DFT results

crystal, symmetry, system, method, remark, result
trigonal Mg3Au intermetallic, P-3c1, -, r2SCAN meta-GGA, -, resistivity times mean free path along worst axis 20.7 ×10⁻¹⁶ Ω m²
Hg4SrZn3O8, R-3m, -, HSE06 hybrid DFT, -, hole mass (harmonic mean over directions) 1.196 m_e; energy of mixing from HgZnO2 and HgSrO2 in the R-3m structure 58.95 meV/atom
ScNi2Ge3, I4/mmm, -, r2SCAN meta-GGA, -, mean Bader charge (Sc) 1.63 e; mean Bader charge (Ni) -0.51 e; mean Bader charge (Ge) -0.20 e
monoclinic manganese tin oxide (Mn5SnO12), C2/m, absolute temperature 300 K, r²SCAN+U+rVV10, -, median speed (heat carriers along the best direction) 4.2 km/s; median lifetime (heat carriers along the best direction) 9.0 ps
tetragonal barium ytterbium tantalum oxide (Ba2YbTaO6), I4/m, -, r2SCAN meta-GGA, -, effective density of valence states at 300 K 1.9e+20 per cm³; distance to the next valence band of its spin 0.00 eV; distance to the valence top of the other spin 0.44 eV
monoclinic LiCuCO3, P21/c, "Mg_Li center, at the chemical potential limit most favorable to the defect", r²SCAN with HSE06 band edges, -, formation energy with Fermi level at valence band top (charge +1) 0.43 eV; formation energy with Fermi level at valence band top (charge 0) 3.06 eV; formation energy with Fermi level at valence band top (charge -1) 5.24 eV
monoclinic hafnium titanium niobium nitride (Hf2TiNbN4), P2/m, -, DFT (PBEsol), -, formation energy -1.71 eV/atom
rhombohedral Sb2Te2Se, R3m, n-type carriers, HSE06 + SOC, -, highest power factor over relaxation time (300 K) 20 ×10¹⁰ W/(m K² s); highest power factor over relaxation time (600 K) 54 ×10¹⁰ W/(m K² s); highest power factor over relaxation time (900 K) 89 ×10¹⁰ W/(m K² s)
I41/amd MoB(001) on P42/mnm ZnF2(100), -, -, r²SCAN+rVV10, -, shortest distance across 2.15 Å; interface dipole -1.22 eV
tetragonal NbCr4Al8 intermetallic, I4/mmm, "double counting: fixed, bands: pbesol, kelvin: 600", "PBEsol+DMFT at 600 K with a fixed double counting, paramagnetic", -, "paramagnet's gap by DMFT 0.0 eV; mass enhancement by DMFT 1.73; electronic heat capacity coefficient γ by DMFT, per formula unit 45.1 mJ/(mol K²); paramagnet's largest lasting local moment along one axis by DMFT 0.82 μB; largest instantaneous local moment along one axis by DMFT 2.19 μB"
tetragonal silver zinc chloride (Ag2ZnCl4), I-42m, -, PET-OMat-S (machine-learned potential), -, lowest optical phonon at the zone centre (negative if imaginary) 30.52 cm⁻¹
monoclinic nickel rhodium selenide (Ni2RhSe6), C2/m, -, r²SCAN+rVV10, -, elastic constant (C11) 76.2 GPa; elastic constant (C12) 33.8 GPa; elastic constant (C13) 54.8 GPa; elastic constant (C22) 167 GPa; elastic constant (C23) 62.5 GPa; elastic constant (C33) 108 GPa
"amorphous Si–Al–Zn–Ba–O (17.5 at.% Si, 9 at.% Al, 8.2 at.% Zn, 4.3 at.% Ba and 61 at.% O)", -, -, r²SCAN+rVV10, a learned potential made the glass, harmonic heat capacity (500 K) 0.730 J/(g K); harmonic heat capacity (600 K) 0.769 J/(g K)
monoclinic scandium cobalt germanide (Sc3Co2Ge4), C2/m, -, r2SCAN meta-GGA, -, elastic constant (C44) 61.2 GPa; elastic constant (C55) 56.3 GPa; elastic constant (C66) 83.9 GPa; elastic constant (C15) 1.2 GPa; elastic constant (C25) 10.9 GPa; elastic constant (C35) -26.1 GPa
tetragonal BeCdSi2As4, I-4, -, HSE06 + SOC, -, "undoped Seebeck coefficient (a, 900 K) -170 μV/K; undoped Seebeck coefficient (c, 900 K) -181 μV/K"
Ca2Rh5Sn4, Fmmm, -, r2SCAN meta-GGA, -, interband ε2 (0.5 eV) 65; interband ε2 (0.75 eV) 55; interband ε2 (1 eV) 31; interband ε2 (1.25 eV) 20; interband ε2 (1.5 eV) 20; interband ε2 (2 eV) 12